Calculated properties

Compound, Symmetry, Method, Result
rhombohedral AlSb, R-3m, TPSS, "unit-cell volume (hexagonal axes, Z = 3) 135.2 Å³"
orthorhombic SiO2, Ima2, DFT (r2SCAN), unit cell volume 429.1 Å³; number of formula units Z 8
L12 TiPd3, Pm-3m, DFT (PBE), conventional cell volume (4 atoms) 60.76 Å³
tetragonal SrRbCl3, I4mm, r2SCAN+rVV10, unit cell volume 278.6 Å³; number of atoms in the cell 10
orthorhombic UNa2O4, Pbam, r2SCANh, conventional cell volume (14 atoms) 192.1 Å³; volume per atom 13.72 Å³
orthorhombic SnCoCu2S4, Fmm2, PET-OMat-S+D3(BJ) (machine-learned potential), unit cell volume 608.4 Å³; number of formula units Z 4; volume per atom 19.01 Å³
Mg2Hg3Te5, I-4m2, DFT (PBEsol), unit cell volume 680.4 Å³; number of atoms in the cell 20; volume per atom 34.02 Å³
trigonal Ge3S2Te, P-3m1, DFT (r2SCAN), volume of the conventional unit cell (6 atoms) 131.1 Å³